First-principles data

CoMoSeO6 in #18 by r²SCAN+U+rVV10 shifted to the HSE06 gap => RI (long-wavelength limit) 2.21, high-frequency dielectric constant 4.87, refractive index at 589 nm 2.28, optical birefringence (λ → ∞) 0.221, refractive-index anisotropy at 589 nm 0.253, V$_d$ 21